Computed values

PET-OMat-S (machine-learned potential) gives AlIn3P3As (space group P3m1) a unit cell volume (8 atoms) of 205.5 Å³.

r2SCAN gives TaTi4C5 (space group I4/m) a unit cell volume of 206.9 Å³, a number of formula units Z of 2 and a volume per atom of 10.34 Å³.

PBE gives SnTiO4 (space group P-4m2) a unit cell volume (Z = 1) of 66.05 Å³ and a volume per atom of 11.01 Å³.

r2SCAN predicts that Au2TlKI4 (space group I222) has a unit cell volume of 631.2 Å³ and a number of formula units Z of 2.